{"compound": "Ba2BiPdO6", "space_group": "C2/m", "method": "DFT (r2SCAN)", "electron effective mass m_e* at 8° from the (001) normal [m0]": 5.8, "effective electron mass in the b direction [m0]": 7.6, "effective mass m_n* for electrons 8° away from the a axis [m0]": 16}
{"compound": "Cs3Rb3MnCl8", "space_group": "R-3m", "method": "r²SCAN+U+rVV10", "m_e* (∥ ab) [m0]": 0.52, "electron mass parallel to the c-axis [m0]": 0.55}
{"compound": "PbTc(PO4)2", "space_group": "C2/m", "method": "DFT (r2SCAN)", "electron mass parallel to the c-axis [m0]": 4.8, "effective electron mass in the b direction [m0]": 7.1, "effective electron mass along a* [m0]": 12}
{"compound": "Rb3Bi2USe6", "space_group": "C2/m", "method": "r²SCAN+rVV10", "electron effective mass along the a axis [m0]": 0.45, "effective electron mass in the b direction [m0]": 0.49, "electron effective mass perpendicular to the ab plane [m0]": 7.5}